Computed values

## Ga3PdScY2Ge2 [Amm2]
r²SCAN results
average atomic basin volume of yttrium from Bader analysis: 15.7 Å³
average atomic basin volume of scandium from Bader analysis: 12.1 Å³
average atomic basin volume of palladium from Bader analysis: 21.7 Å³
average atomic basin volume of gallium from Bader analysis: 18.3 Å³
average atomic basin volume of germanium from Bader analysis: 25.7 Å³

## Hf2TaNbC4 [P2/m]
r²SCAN results
average atomic basin volume of hafnium from Bader analysis: 10.9 Å³
average atomic basin volume of tantalum from Bader analysis: 11.0 Å³
average atomic basin volume of niobium from Bader analysis: 11.0 Å³
average atomic basin volume of carbon from Bader analysis: 12.6 Å³

## Eu2O6S [C2/c]
r²SCAN results
average atomic basin volume of europium from Bader analysis: 15.1 Å³
average atomic basin volume of sulfur from Bader analysis: 3.3 Å³
average atomic basin volume of oxygen from Bader analysis: 13.1 Å³

## RhLaSb [I41md]
r²SCAN+rVV10 results
average atomic basin volume of lanthanum from Bader analysis: 22.3 Å³
average atomic basin volume of rhodium from Bader analysis: 24.4 Å³
average atomic basin volume of antimony from Bader analysis: 27.9 Å³

## GaNi6Ta [P-6m2]
r²SCAN results
average atomic basin volume of tantalum from Bader analysis: 12.5 Å³
average atomic basin volume of nickel from Bader analysis: 11.4 Å³
average atomic basin volume of gallium from Bader analysis: 11.2 Å³

## UAgCsS3 [Cmcm]
r²SCAN+rVV10 results
average atomic basin volume of cesium from Bader analysis: 36.1 Å³
average atomic basin volume of silver from Bader analysis: 19.3 Å³
average atomic basin volume of uranium from Bader analysis: 19.6 Å³
average atomic basin volume of sulfur from Bader analysis: 29.5 Å³

## C15H9Cl2NO3 [P-1]
r²SCAN+rVV10 results
average atomic basin volume of carbon from Bader analysis: 9.9 Å³
average atomic basin volume of hydrogen from Bader analysis: 5.9 Å³
average atomic basin volume of oxygen from Bader analysis: 16.2 Å³
average atomic basin volume of nitrogen from Bader analysis: 6.9 Å³
average atomic basin volume of chlorine from Bader analysis: 29.8 Å³

## Bi2YO4Te [P4/mmm]
r²SCAN results
average atomic basin volume of yttrium from Bader analysis: 12.0 Å³
average atomic basin volume of bismuth from Bader analysis: 21.2 Å³
average atomic basin volume of oxygen from Bader analysis: 13.4 Å³
average atomic basin volume of tellurium from Bader analysis: 42.7 Å³

## TiNi15Zn4 [P4/mmm]
r²SCAN results
average atomic basin volume of titanium from Bader analysis: 8.7 Å³
average atomic basin volume of nickel from Bader analysis: 11.4 Å³
average atomic basin volume of zinc from Bader analysis: 10.4 Å³

## Pd3Sr2Ge5 [Ibam]
r²SCAN results
average atomic basin volume of strontium from Bader analysis: 18.1 Å³
average atomic basin volume of palladium from Bader analysis: 21.2 Å³
average atomic basin volume of germanium from Bader analysis: 19.8 Å³

## Ag3IBr6 [P21]
r²SCAN+rVV10 results
average atomic basin volume of silver from Bader analysis: 20.5 Å³
average atomic basin volume of iodine from Bader analysis: 33.5 Å³
average atomic basin volume of bromine from Bader analysis: 33.6 Å³

## PtSrSbO6 [P312]
r²SCAN results
average atomic basin volume of strontium from Bader analysis: 17.8 Å³
average atomic basin volume of platinum from Bader analysis: 12.0 Å³
average atomic basin volume of antimony from Bader analysis: 9.3 Å³
average atomic basin volume of oxygen from Bader analysis: 15.1 Å³

## ZnRu5Nb2B2 [P4/mbm]
r²SCAN results
average atomic basin volume of niobium from Bader analysis: 12.7 Å³
average atomic basin volume of ruthenium from Bader analysis: 15.4 Å³
average atomic basin volume of zinc from Bader analysis: 11.0 Å³
average atomic basin volume of boron from Bader analysis: 7.1 Å³

## CuRu6Ta5 [Immm]
r²SCAN results
average atomic basin volume of tantalum from Bader analysis: 13.0 Å³
average atomic basin volume of ruthenium from Bader analysis: 17.6 Å³
average atomic basin volume of copper from Bader analysis: 11.8 Å³

## Pd5CaGe2 [Immm]
r²SCAN results
average atomic basin volume of calcium from Bader analysis: 14.1 Å³
average atomic basin volume of palladium from Bader analysis: 18.8 Å³
average atomic basin volume of germanium from Bader analysis: 15.3 Å³

## Ga9Pd2Ba3 [Immm]
r²SCAN results
average atomic basin volume of barium from Bader analysis: 27.4 Å³
average atomic basin volume of palladium from Bader analysis: 22.5 Å³
average atomic basin volume of gallium from Bader analysis: 21.5 Å³

## CuSbTe2 [Pnma]
r²SCAN+rVV10 results
average atomic basin volume of copper from Bader analysis: 16.2 Å³
average atomic basin volume of antimony from Bader analysis: 28.1 Å³
average atomic basin volume of tellurium from Bader analysis: 35.0 Å³

## AgIrEuH6 [F-43m]
r²SCAN results
average atomic basin volume of europium from Bader analysis: 18.2 Å³
average atomic basin volume of iridium from Bader analysis: 16.8 Å³
average atomic basin volume of silver from Bader analysis: 19.1 Å³
average atomic basin volume of hydrogen from Bader analysis: 6.6 Å³

## Am2FrCl8 [C2/m]
r²SCAN+rVV10 results
average atomic basin volume of francium from Bader analysis: 37.7 Å³
average atomic basin volume of americium from Bader analysis: 18.3 Å³
average atomic basin volume of chlorine from Bader analysis: 27.7 Å³

## Np3FrO9 [P-1]
r²SCAN+U results
average atomic basin volume of francium from Bader analysis: 40.9 Å³
average atomic basin volume of neptunium from Bader analysis: 14.7 Å³
average atomic basin volume of oxygen from Bader analysis: 16.3 Å³

## C12H11N5O2S [P-1]
r²SCAN+rVV10 results
average atomic basin volume of carbon from Bader analysis: 9.5 Å³
average atomic basin volume of hydrogen from Bader analysis: 5.9 Å³
average atomic basin volume of oxygen from Bader analysis: 14.6 Å³
average atomic basin volume of nitrogen from Bader analysis: 13.3 Å³
average atomic basin volume of sulfur from Bader analysis: 32.5 Å³

## SrAu6In4 [P-6]
r²SCAN results
average atomic basin volume of strontium from Bader analysis: 19.9 Å³
average atomic basin volume of gold from Bader analysis: 24.3 Å³
average atomic basin volume of indium from Bader analysis: 19.3 Å³

## ZnLa5Ge2 [I4/mcm]
r²SCAN results
average atomic basin volume of lanthanum from Bader analysis: 28.1 Å³
average atomic basin volume of zinc from Bader analysis: 33.7 Å³
average atomic basin volume of germanium from Bader analysis: 30.4 Å³

## pyrite-type MgTe2 [Pa-3]
r²SCAN+rVV10 results
average atomic basin volume of magnesium from Bader analysis: 6.7 Å³
average atomic basin volume of tellurium from Bader analysis: 40.3 Å³